Formula, Symmetry, Method, Plasma energy of the free electrons [eV]
CuSrZn, #62, "r2SCAN, from the optical spectrum", 4.30